Calculated properties

With SevenNet-0+D3(BJ) (machine-learned potential), we obtain for Bi₅SbSe₄Te₅ (space group P3m1) a unit cell volume of 462.5 Å³ and a number of atoms in the cell of 15.
Calculations on CaPtO₃ (space group Cmcm) with rVV10 yield a unit cell volume (Z = 4) of 237.8 Å³ and a volume per atom of 11.89 Å³.
Calculations on BeTiCTe (space group R3m) with rev-vdW-DF2 yield a unit cell volume (hexagonal axes) of 186.1 Å³ and a number of atoms in the cell of 12.
Calculations on Ca₂Mg₃Zn (space group R3̄m) with OFR2 yield a unit cell volume (hexagonal axes) of 451.1 Å³ and a number of atoms in the cell of 18.
With PET-OMAD-S (machine-learned potential), we obtain for V₂MoRu (space group P4/mmm) a unit cell volume of 54.01 Å³ and a number of atoms in the cell of 4.
With DFT-r2SCAN, we obtain for Sr₂CaTi₃O₉ (space group Pm) a unit cell volume (60 atoms) of 703.8 Å³.
With BEEF-vdW, we obtain for ZrPt (space group Cmcm) a unit cell volume of 156.3 Å³ and a number of formula units Z of 4.
With DFT-r2SCAN, we obtain for PbTa₇O₁₉ (space group P2) a unit cell volume (54 atoms) of 679.9 Å³.
With DFT (LDA), we obtain for Zn₃Sn₂Se₂Te₃ (space group C2/m) a unit cell volume of 474.4 Å³ and a number of atoms in the cell of 20.
Calculations on MgS (space group F4̄3m) with DFT-PBEsol yield a unit cell volume of 180.7 Å³ and a number of formula units Z of 4.
With DFT-r2SCAN, we obtain for BiSnIrO₆ (space group P3̄1c) a unit cell volume of 240.3 Å³ and a number of formula units Z of 2.
Calculations on Hg₄SeS₃ (space group P4̄3m) with PET-OMAD-S (machine-learned potential) yield a unit cell volume (8 atoms) of 209.4 Å³.